DFT results

We ran r²SCAN+rVV10 on C7H8Cl3N4ORe [P-1] and found that its energy spacing of the two uppermost valence bands is 0.00 eV. When Ca6Sn2NCl [Fm-3m] is calculated with r²SCAN+rVV10, the energy spacing of the two uppermost valence bands is 0.00 eV. When cubic Rb2KAlCl6 [Fm-3m] is calculated with r²SCAN+rVV10, the energy spacing of the two uppermost valence bands is 0.00 eV. When monoclinic Tl3Sb2AsTe6 [C2/m] is calculated with r²SCAN+rVV10, the energy spacing of the two uppermost valence bands is 0.57 eV. We ran DFT (r2SCAN) on NaBe2In3F8 [P-3m1] and found that its energy spacing of the two uppermost valence bands is 0.00 eV. When tetragonal CsPb2Br5 [I4/mcm] is calculated with r²SCAN+rVV10, the energy spacing of the two uppermost valence bands is 0.00 eV. When CsAuSe2 [P4/mbm] is calculated with r²SCAN+rVV10, the energy spacing of the two uppermost valence bands is 0.00 eV. We ran r²SCAN+rVV10 on Rb4ZnBi2 [R-3m] and found that its energy spacing of the two uppermost valence bands is 0.00 eV. We ran DFT (r2SCAN) on SrHf(BO3)2 [R-3] and found that its energy spacing of the two uppermost valence bands is 0.28 eV. When cesium silver antimony bromide double perovskite is calculated with r²SCAN+rVV10, the energy spacing of the two uppermost valence bands is 1.08 eV. When rhombohedral FrICl6 [R-3m] is calculated with r²SCAN+rVV10, the energy spacing of the two uppermost valence bands is 0.23 eV. When orthorhombic Li5ScCl8 [Cmmm] is calculated with DFT (r2SCAN), the energy spacing of the two uppermost valence bands is 0.00 eV. We ran r²SCAN+rVV10 on C10H8F3NO3S [P21] and found that its energy spacing of the two uppermost valence bands is 0.00 eV. When TlYMgBr6 [P-31c] is calculated with r²SCAN+rVV10, the energy spacing of the two uppermost valence bands is 0.42 eV. When orthorhombic MgSiP2 (magnesium silicon phosphide) [Pna21] is calculated with DFT (r2SCAN), the energy spacing of the two uppermost valence bands is 0.10 eV. We ran r²SCAN+rVV10 on Mg3Sb2 [R-3c] and found that its energy spacing of the two uppermost valence bands is 0.37 eV. When Sr8AsP3Br4 [R-3m] is calculated with r²SCAN+rVV10, the energy spacing of the two uppermost valence bands is 0.00 eV. We ran DFT (r2SCAN) on rhombohedral K3(B12H12)Br [R-3m] and found that its energy spacing of the two uppermost valence bands is 0.00 eV. When monoclinic CsAlP2Se3S4 [C2] is calculated with r²SCAN+rVV10, the energy spacing of the two uppermost valence bands is 0.12 eV. We ran r²SCAN+rVV10 on trigonal K3H2Cl [P-3m1] and found that its energy spacing of the two uppermost valence bands is 0.00 eV. We ran r²SCAN+rVV10 on monoclinic Rb2BaSrCl6 [P21/c] and found that its energy spacing of the two uppermost valence bands is 0.00 eV. When Cs2CuNbS4 [Fddd] is calculated with r²SCAN+rVV10, the energy spacing of the two uppermost valence bands is 0.10 eV. When trigonal CsPbGaF6 [P312] is calculated with DFT (r2SCAN), the energy spacing of the two uppermost valence bands is 1.38 eV. We ran DFT (r2SCAN) on orthorhombic Ca7ZrN6 [Ibam] and found that its energy spacing of the two uppermost valence bands is 0.00 eV. We ran DFT (r2SCAN) on trigonal CaGeWO6 [P-31c] and found that its energy spacing of the two uppermost valence bands is 0.00 eV. When monoclinic Nb3O7F [Cm] is calculated with DFT (r2SCAN), the energy spacing of the two uppermost valence bands is 0.08 eV. When ZnRh2Se4 [Fd-3m] is calculated with DFT (r2SCAN), the energy spacing of the two uppermost valence bands is 0.00 eV. We ran r²SCAN+rVV10 on monoclinic C5H8O4 [C2/c] and found that its energy spacing of the two uppermost valence bands is 0.06 eV. We ran r²SCAN+rVV10 on orthorhombic Cs2Bi2ZnSe5 [Pnma] and found that its energy spacing of the two uppermost valence bands is 0.00 eV. We ran r²SCAN+rVV10 on rhombohedral TlNbO3 (thallium niobate) [R-3] and found that its energy spacing of the two uppermost valence bands is 1.53 eV. We ran DFT (r2SCAN) on trigonal LiSrInF6 [P312] and found that its energy spacing of the two uppermost valence bands is 0.00 eV. We ran DFT (r2SCAN) on hexagonal In2BP3O12 [P63/m] and found that its energy spacing of the two uppermost valence bands is 0.00 eV.